Computed values

TiNi5Ga2 (I4/mmm) by r²SCAN => spectral width of the indefinite-permittivity range 0.00 eV, mean imaginary part of the interband dielectric function from 800 to 2500 nm 38
intermetallic ScRhAu4 (C2/m, #12) by r²SCAN => average QTAIM charge of Sc 1.71 e, average QTAIM charge of Rh -0.16 e, average QTAIM charge of Au -0.39 e